DFT (PBEsol) gives Cd4Zn2S3Te3 in P3m1, no. 156 a unit cell volume (Z = 1) of 327.1 Å³ and a volume per atom of 27.26 Å³.
HSE06 hybrid DFT predicts that SnSb3 in Pmm2, no. 25 has a volume of the unit cell (Z = 1) of 116.8 Å³.
r2SCAN meta-GGA predicts that CaIrPdSi2 in I-4m2 has a unit cell volume of 169.4 Å³ and a number of atoms in the cell of 10.
r²SCAN+SOC predicts that ordered Ti3Mo0.5W1.5Al in I4mm, no. 107 has a unit-cell volume (24 atoms) of 385.4 Å³.
PET-OMat-S (machine-learned potential) predicts that NbSiC2 in P6_3mc, no. 186 has a unit cell volume of 99.63 Å³ and a number of atoms in the cell of 8.
r²SCAN+rVV10 predicts that NaNbO3 in R3m has a cell volume V (hexagonal axes) of 185.0 Å³ and a number of formula units Z of 3.
DFT (PBEsol) gives Nb4Li3 in P6/mmm, no. 191 a volume of the conventional unit cell (Z = 1) of 111.6 Å³ and a volume per atom of 15.94 Å³.
PET-OMAD-S (machine-learned potential) predicts that LiNiO2 in I41/amd has a conventional cell volume (Z = 4) of 127.7 Å³ and a volume per atom of 7.979 Å³.
DFT (PBEsol) gives Nb2MoSiGe in Pmc2_1, no. 26 a volume of the conventional unit cell of 155.1 Å³ and a number of atoms in the cell of 10.
DFT (PBEsol) predicts that Ta2NbIr in Ama2, no. 40 has a conventional cell volume of 267.4 Å³ and a number of formula units Z of 4.
r2SCAN meta-GGA gives Cd4OS3 in P-43m a unit cell volume of 182.1 Å³ and a number of formula units Z of 1.
HSE06 hybrid DFT gives RaTe3O9 in P21/m a volume of the conventional unit cell of 411.3 Å³, a number of formula units Z of 2 and a volume per atom of 15.82 Å³.
DFT (PBE) predicts that 4H-silicon carbide has a unit cell volume (Z = 4) of 83.87 Å³ and a volume per atom of 10.48 Å³.
r2SCAN meta-GGA gives Hf5Ga3 in P6_3/mcm, no. 193 a unit-cell volume (16 atoms) of 311.7 Å³.
PET-OMAD-S (machine-learned potential) predicts that wurtzite GaN in P63mc has a cell volume V (Z = 2) of 45.52 Å³.
r2SCAN meta-GGA predicts that Fe2Co2Ni3Pt in Fmmm has a conventional cell volume (Z = 4) of 372.8 Å³.
r2SCAN meta-GGA gives V4InB4 in Pmmn, no. 59 a unit-cell volume (18 atoms) of 192.1 Å³.
revTPSS gives MgRh3 in Imm2, no. 44 a volume of the unit cell of 112.0 Å³ and a number of atoms in the cell of 8.
SG4 gives Co3Si4 in C2/m a cell volume V (14 atoms) of 170.6 Å³.
DFT (PBEsol) predicts that ZrNiGe in Pnma has a unit-cell volume (12 atoms) of 182.9 Å³.
r2SCAN meta-GGA gives Mo4ReC5 in P-6m2, no. 187 a cell volume (Z = 1) of 102.5 Å³.
r2SCAN meta-GGA predicts that TlBaVO4 in Pnma has a volume of the conventional unit cell of 488.6 Å³ and a number of formula units Z of 4.
HSE06+D3 predicts that XeF2 (xenon difluoride) in I4/mmm, no. 139 has a cell volume V of 138.0 Å³ and a number of formula units Z of 2.
DFT (PBEsol) gives Ru3Ir2Co7 in P3m1, no. 156 a conventional cell volume (12 atoms) of 143.2 Å³ and a volume per atom of 11.94 Å³.
r²SCAN+rVV10 gives SrPbO2 in C2/c, no. 15 a unit cell volume (16 atoms) of 280.2 Å³.
revTPSS gives L12 Pt3Ga a unit cell volume of 58.80 Å³ and a number of atoms in the cell of 4.
r2SCAN meta-GGA predicts that MgAg in Cmcm, no. 63 has a cell volume (8 atoms) of 149.2 Å³.
DFT (PBEsol) gives AuAg2Sn in P-6m2, no. 187 a volume of the conventional unit cell of 75.26 Å³, a number of atoms in the cell of 4 and a volume per atom of 18.81 Å³.
r2SCAN meta-GGA gives InGa3As2Sb2 in Pmm2, no. 25 a unit cell volume of 217.6 Å³ and a number of formula units Z of 1.
MACE-MPA-0 (machine-learned potential) predicts that Fe3Ag2Co3Ga2 in P4mm, no. 99 has a cell volume of 136.1 Å³, a number of atoms in the cell of 10 and a volume per atom of 13.61 Å³.
PET-MAD-S 1.6 (machine-learned potential) gives SnSi3C4 in Pmm2, no. 25 a volume of the unit cell of 93.16 Å³ and a number of formula units Z of 1.
r2SCAN meta-GGA gives TaNb2Au6In3 in Cmmm a cell volume V of 443.9 Å³ and a number of formula units Z of 2.